Simulation summary

With r²SCAN, we obtain for Eu2BiSb2 (europium bismuth antimonide) in Immm (remark: another spin order may be lower) a magnetic moment of 13.62 μB per formula unit.
Calculations on C5H2NBrCl4 in P1 with r²SCAN+rVV10 yield a magnetic moment of 0.00 μB per formula unit.
Calculations on Ti4Mn3Ga in Pmmm with r²SCAN yield a magnetic moment of 2.31 μB per formula unit.
With r²SCAN+rVV10, we obtain for K7Na7Ta2Nb12O28 in P-3 a magnetic moment of 0.00 μB per formula unit.